Hf2S3Se (Pm) by PET-OMat-S+D3(BJ) (machine-learned potential) -> unit cell volume 134.1 Å³, number of formula units Z 1
ScY4N5 (I4/m) by DFT (PBEsol) -> unit cell volume 274.2 Å³, number of atoms in the cell 20